First-principles data

LDA gives VSe (P63/mmc) (remark: not the ground state) a conventional cell volume (Z = 2) of 64.21 Å³. r2SCAN+rVV10 predicts that orthorhombic Sr2ZnP2 (No. 36) has a unit cell volume of 499.4 Å³, a number of formula units Z of 4 and a volume per atom of 24.97 Å³.